Ga3RuEr [Pm-3m, no. 221], 99Ru nuclear gamma resonance (NGR) spectrum / r²SCAN / Ru isomer shift δ (vs. Ru metal): -0.41 mm/s / Ru Mössbauer quadrupole coupling constant e²qQ: 0.23 mm/s / main component V_zz of the EFG tensor at Ru: 2.91 ×10²¹ V/m² / ruthenium electric field gradient (EFG) asymmetry parameter: 0.00
Hf5Sc2N8 [I4/mmm, no. 139], wavelength: 633, thickness: 10 / PBEsol / a*: -8 / b* color value (+ yellow, − blue): -14 / C*: 16 / flat-surface absorptance averaged over the solar spectrum: 53 % / T_vis (daylight, 10 nm thick film): 69 % / energy width of the hyperbolic regime: 0.12 eV
Cr3AlLi4O8 [P2/m, no. 10] / r²SCAN+U / E above hull: 2 meV per atom / D_calc: 4.11 g/cm3
HoRh(110) grown on ZrGeTe4(010) / r²SCAN+rVV10 / minimum atom–atom distance between film and substrate: 2.53 Å / interface dipole potential step ΔV: -0.556 eV
2H-tungsten diselenide, substitutional Mn on the W site (Mn_{W}), in the growth that favours it most / r²SCAN+rVV10 with HSE06 band edges / charge-state +1 formation energy (E_F at the VB maximum): 1.38 eV / charge-state 0 formation energy (E_F at the VB maximum): 1.58 eV / charge-state -1 formation energy (E_F at the VB maximum): 2.49 eV / charge-state -2 formation energy (E_F at the VB maximum): 3.88 eV / charge-state -3 formation energy (E_F at the VB maximum): 5.71 eV
Sn2TiO4 [P42/mbc, no. 135], (110) face, top layer Sn, then O, from the bulk band edges / HSE06 / VBM depth below vacuum: 5.0 eV
KLuO2 [R-3m, no. 166] / r²SCAN / atomic volume: 18 Å^3/atom
Pt2ZrS2Se4 [P3m1, no. 156] / rev-vdW-DF2 / E_form: -0.8 eV per atom
NpFrF6 [P-1, no. 2] / r²SCAN+U / magnetic moment: 0.2 μ_B/atom
AlMnAu2 [P4/mmm, no. 123] / r²SCAN / E_form: -0.4 eV per atom
RaMg2As2O8 [R-3, no. 148] / r²SCAN shifted to the HSE06 gap / direct absorption onset at α = 1 μm⁻¹: 6.25 eV / calculated onset energy in excess of the band gap E_g: 0.57 eV / direct absorption onset at α = 10 μm⁻¹: 6.62 eV / α_dir(589 nm): 0.00 per μm / maximum theoretical PV efficiency for a 0.5-micrometer-thick absorber (direct absorption only): 0.0 %
BaLa2FeS5 [I4/mcm], spins alternating (101) planes / HSE06 / calculated bandgap energy: 2.3 eV
KCsSiSeS2 [C2/m, no. 12] / r²SCAN+rVV10 / electron effective mass for density of states calculations: 1.3 m0 / effective density of states in the conduction band at room temperature: 3.8e+19 cm^-3 / energy separation to the next conduction band: 0.70 eV / effective hole mass: 2.7 m0 / hole density-of-states effective mass: 2.7 m0 / effective density of states in the valence band at room temperature: 1.1e+20 cm^-3
InPd4Mg2Y [R-3m, no. 166] / r²SCAN / atomic volume: 18 Å^3/atom
Ag0.25Hf0.75 [P63/mmc, no. 194], chemically disordered alloy / r²SCAN / E_form: 0.1 eV per atom
CsK5I6 [C2/m] / r²SCAN+rVV10 / m_e*: 0.35 m0
ordered Cs0.5Li0.5CuBr2 [I222, no. 23], -0.5% uniaxial strain along [100] / vdW-DF3-opt1 / strain energy per atom: 0.060 meV per atom / applied uniaxial stress (σ > 0 for tension): -0.076 GPa
AlRu3Ta2 [Cmmm, no. 65] / PBEsol (remark: without LO-TO splitting) / ω_max(Γ): 325 cm^-1
Ti2MnTe6 [P-3m1, no. 164] / r²SCAN+rVV10 / saturation magnetisation μ_0M_s: 0.15 T / spin polarization ratio at the Fermi level: 39 %
Na3Sm2DySe6 [C2/m] / r²SCAN+rVV10 / E_form: -2.0 eV per atom
ordered Hf0.5Ti0.5NiSi [R3m, no. 160] / MACE-MPA-0 (machine-learned potential) / E_form: -0.7 eV per atom
Ag3TaSSe3 [R3m] / PET-OMat-S (machine-learned potential) / elastic stiffness coefficient c44: 13.73 GPa / Poisson's ratio (Voigt–Reuss–Hill average): 0.289 / longitudinal wave velocity of the polycrystalline aggregate: 2.574 km/s / polycrystalline shear wave velocity: 1.403 km/s / Debye temperature derived from elastic moduli: 149.6 K
BiSbO4 (bismuth antimonate) [Cmmm, no. 65] / WC / calculated bandgap energy: 0.9 eV
NaCa2TcO5 [Immm] / r²SCAN / d_NN(Tc–O): 1.89 Å / d_NN(Ca–O): 2.26 Å / d_NN(Na–O): 2.85 Å
Co2P2O7 (cobalt pyrophosphate) [C2/c, no. 15] / r²SCAN+U / magnetic moment: 0.0 μ_B/atom
Y5Mg [P4/mmm] / r²SCAN / width of the hyperbolic region: 0.00 eV / average imaginary part of the interband relative permittivity (800–2500 nm): 27
Tm4Os7Ge6 [Im-3m] / r²SCAN / D_calc: 14.36 g/cm3 / energy above the convex hull of competing phases: 7 meV per atom / Fermi-level density of states: 0.89 per eV per atom
MgBa2B6O12 [R-3, no. 148], substitutional Li on the Mg site (Li_{Mg}) / r²SCAN with HSE06 band edges (remark: further charges may be stable) / zero-phonon line energy E_ZPL for capture of an electron by the defect with charge 0: 5.48 eV / Franck–Condon shift for electron capture at charge 0: 1.37 eV / mean phonon energy E_ph for capture of an electron by the 0 charge state: 108 meV / classical energy barrier to non-radiative electron capture by the defect in charge state 0: 3.09 eV / emission peak energy for radiative electron capture in charge state 0: 4.11 eV / emission linewidth at room temperature for electron capture by the 0 charge state: 0.92 eV
Na2Li2NpO4 [C2/m] / r²SCAN+U / E_form: -2.4 eV per atom
AuSr2 [Cmc21, no. 36] / r²SCAN / avg. Bader charge (Sr): 1.05 e / avg. Bader charge (Au): -2.10 e
GaRbP [C2/m, no. 12], (010) face, 9.9 Å film / rMS-RPBEl / VBM depth below vacuum: 2.1 eV
ThLiRbS3 [Cmcm, no. 63] / r²SCAN+rVV10 / size of the Li NMR quadrupolar coupling C_Q: 0.056 MHz / highest Li NQR frequency: 0.031 MHz / main component V_zz of the EFG tensor at Th: 18.3 ×10²¹ V/m² / thorium electric field gradient (EFG) asymmetry parameter: 0.97 / size of the Th NMR quadrupolar coupling C_Q: 1379 MHz / highest Th NQR frequency: 367 MHz